First-principles data

With r²SCAN+rVV10, we obtain for TcOCl2·2H2O (#23) (remark: the magnetic order is undecided) a total spin moment of 0.16 μB per formula unit.

Calculations on LiIr3O8 (#12) with DFT (r2SCAN) yield a total spin moment of 0.00 μB per formula unit.

Calculations on NaCoCrF6 (#163) with r²SCAN+U yield a total spin moment of 6.00 μB per formula unit.

With r²SCAN+rVV10, we obtain for Ni2PtSn4 (#166) a total spin moment of 0.00 μB per formula unit.